Task: estimate the r²SCAN result for Sc2Pt4AlSn (space group Amm2, orthorhombic).
Answer: states at the Fermi level per eV per atom of its element (Sc 3d) 0.38, states at the Fermi level per eV per atom of its element (Pt 5d) 0.16, states at the Fermi level per eV per atom of its element (Al 3p) 0.41, states at the Fermi level per eV per atom of its element (Sn 5s) 0.034 and states at the Fermi level per eV per atom of its element (Sn 5p) 0.25

Task: estimate the r²SCAN result for CsCl-type LaZn.
Answer: reflectance (450 nm) 66 %, reflectance (550 nm) 63 %, reflectance (633 nm) 58 % and reflectance (650 nm) 58 %

Q: What does r²SCAN give for the (100) Y2Se2Te surface (space group Immm, orthorhombic) (d_slab = 8.4 Å)?
A: The surface ionization energy is 4.8 eV.

Q: What does a learned potential, on slabs that it relaxed and DFT didn't give for eulytine (bismuth orthosilicate)?
A: The mean surface energy of the equilibrium shape, from slabs that a learned potential relaxed and DFT didn't is 0.99 J/m², the share of the equilibrium shape on its main form of face, from slabs that a learned potential relaxed and DFT didn't is 73 %, the flatness of the equilibrium shape, from slabs that a learned potential relaxed and DFT didn't is 1, the elongation of the equilibrium shape, from slabs that a learned potential relaxed and DFT didn't is 1 and the sphericity of the equilibrium shape, from slabs that a learned potential relaxed and DFT didn't is 0.94.

Q: What does r²SCAN give for Ta5MnFe4 (space group P4/mmm, tetragonal)?
A: The nearest neighbours (Ta–Fe) is 2.64 Å and the nearest neighbours (Ta–Mn) is 2.64 Å.

Q: What does r²SCAN give for Ti3Nb2Zn3 (space group Immm, orthorhombic) (remark: metallic, and in good metals electrons carry most of the heat)?
A: The bulk over shear modulus is 2.91, the longitudinal sound speed is 5.24 km/s, the transverse sound speed is 2.54 km/s, the mean sound speed is 2.86 km/s, the Debye temperature is 336 K and the minimum lattice thermal conductivity is 0.90 W/(m K).

Task: estimate the SevenNet-l3i5 (machine-learned potential) result for LiSi2As3 (space group Imm2, orthorhombic).
Answer: lowest optical phonon at the zone centre (negative if imaginary) 63.48 cm⁻¹

Q: What does GGA-PBEsol give for the (010) surface of TaPd2 (space group Immm) (9.6 Å film)?
A: The surface energy is 2.8 J/m².

Q: What does r²SCAN give for SrTiPt2Zn (space group I-4m2)?
A: The colour CIELAB (L*) is 72, the colour CIELAB (a*) is 6, the colour CIELAB (b*) is -7 and the colour CIELAB (C*) is 9.

Q: What does r²SCAN give for Mg6Ni16Si7 (space group Fm-3m) (remark: metallic, and in good metals electrons carry most of the heat)?
A: The bulk over shear modulus is 1.95, the longitudinal sound speed is 6.79 km/s, the transverse sound speed is 3.75 km/s, the mean sound speed is 4.18 km/s, the Debye temperature is 541 K and the minimum lattice thermal conductivity is 1.5 W/(m K).

Task: estimate the r2SCAN with HSE06 band edges result for a Ga monovacancy in GaAl3O6 (space group P-1, triclinic) (at the allowed chemical potentials that minimize its formation energy) (remark: further charges may be stable).
Answer: formation energy with Fermi level in mid gap 4.55 eV

Q: What does r²SCAN give for CeMg12 (space group I4/mmm, tetragonal)?
A: The nearest neighbours (Mg–Mg) is 2.95 Å and the nearest neighbours (Ce–Mg) is 3.63 Å.

Q: What does r2SCAN+U give for the (10-14) surface of rhodochrosite (manganous carbonate) (O-terminated, with MnCO beneath)?
A: The surface energy is 0.5 J/m².

Q: What does r2SCAN+rVV10 give for the Ir(100) [Fm-3m]/CaMoO4(001) [I41/a] interface (remark: this method failed a lab check: work of separation)?
A: The work of separation is 1.09 J/m².

Q: What does r²SCAN give for NbIn2 (space group P4/mmm, tetragonal)?
A: The electrons per atom (filled shells, Nb 4d) is 4.4, the band centre from the Fermi level (filled shells, Nb 4d) is -1.88 eV, the electrons per atom (filled shells, In 5s) is 1.0, the band centre from the Fermi level (filled shells, In 5s) is -5.96 eV, the electrons per atom (filled shells, In 5p) is 2.0 and the band centre from the Fermi level (filled shells, In 5p) is -3.15 eV.

Q: What does r2SCAN+rVV10 shifted to the HSE06 gap give for Fr2KYAt6 (space group Fm-3m, cubic)?
A: The refractive index at long wavelengths is 1.97, the electronic permittivity is 3.88, the refractive index at 589 nm is 2.06, the Abbe number is 14, the onset of direct absorption at 1 per μm is 3.78 eV and the calculated onset above band gap is 0.24 eV.

Task: estimate the r²SCAN result for Zr2CO (space group R-3m, rhombohedral).
Answer: bulk modulus 209 GPa

Task: estimate the r²SCAN result for TiTaMoAl (space group P4mm, tetragonal).
Answer: volume 16 Å³ per atom

Task: estimate the r²SCAN result for ScTiIr2 (space group P4/mmm, tetragonal).
Answer: electrons per atom (filled shells, Sc 3d) 1.9, band centre from the Fermi level (filled shells, Sc 3d) -3.48 eV, electrons per atom (filled shells, Ti 3d) 2.8, band centre from the Fermi level (filled shells, Ti 3d) -3.05 eV, electrons per atom (filled shells, Ir 5d) 8.0 and band centre from the Fermi level (filled shells, Ir 5d) -3.56 eV

Q: What does r2SCAN+U give for Ca3Fe2TiO8 (space group P21, monoclinic)?
A: The elastic constant (C46) is -0.4 GPa.

Q: What does r2SCAN + spin-orbit coupling give for YInSeS (space group P-6m2, hexagonal) (remark: The undoped crystal's own electrons and holes change the coefficient by 10 μV/K or more up to 10¹⁸ per cm³ at 900 K, and the second set's often at heavier doping and lower temperature too. Those values hang on the gap, and on giving electrons and holes the same relaxation time. r2SCAN usually makes a gap too narrow. HSE06 gives these bands a gap of 1.16 eV)?
A: The undoped Seebeck coefficient (a, 600 K) is 199 μV/K, the undoped Seebeck coefficient (a, 900 K) is 152 μV/K, the undoped Seebeck coefficient (c, 600 K) is 690 μV/K and the undoped Seebeck coefficient (c, 900 K) is 488 μV/K.

Task: estimate the r²SCAN result for Ca2AgAl3 (space group P63/mmc, hexagonal).
Answer: width of hyperbolic range 0.00 eV and mean interband ε2 from 800 to 2500 nm 50

Q: What does r2SCANh give for LiHf2N3 (space group Cmcm, orthorhombic)?
A: The calculated least direct gap is 1.54 eV, the calculated band gap with spin-orbit coupling is 1.52 eV, the density is 8.38 g/cm³ and the energy above competing phases is 122 meV/atom.

Task: estimate the r2SCAN+rVV10 shifted to the HSE06 gap result for C14H15Cl2N3Zn (space group P-1, triclinic).
Answer: onset of direct absorption at 10 per μm 2.02 eV and efficiency of an ideal solar cell 0.5 μm thick by direct absorption 18.8 %